crystal	space group	method	result
Hf2Zr2TaNbN6	Amm2	DFT-PBEsol	cell volume V 269.5 Å³; number of formula units Z 2
Ni3Si	Pm-3m	CHGNet 0.3.0 (machine-learned potential)	cell volume V (Z = 1) 42.74 Å³
Au3Ag	Cmmm	MACE-MPA-0 (machine-learned potential)	cell volume V (Z = 2) 144.1 Å³; volume per atom 18.02 Å³
Sc4GaN5	I4/m	DFT-r2SCAN	cell volume V 220.8 Å³; number of formula units Z 2
ScGaAl2P4	P1	PET-OMat-S (machine-learned potential)	cell volume V 177.9 Å³; number of formula units Z 1
Dy2CdTe4	Fd-3m	r²SCAN+rVV10	cell volume V 1954 Å³; number of atoms in the cell 56
TaFe2Al	P4/mmm	DFT-PBEsol	cell volume V 50.61 Å³; number of atoms in the cell 4
AcIO5	C2/c	DFT-r2SCAN	cell volume V 454.2 Å³; number of formula units Z 4
GaAlBi2	I-42d	DFT-PBEsol	cell volume V 510.3 Å³; number of atoms in the cell 16
Ti2Co3Ir2Pt	C2/m	MACE-MPA-0 (machine-learned potential)	cell volume V (Z = 2) 216.0 Å³
TlCl	Pm-3m	DFT-PBE	cell volume V 59.03 Å³; number of formula units Z 1
BAl3AsSb3	P3m1	SCAN+rVV10	cell volume V 202.9 Å³; number of atoms in the cell 8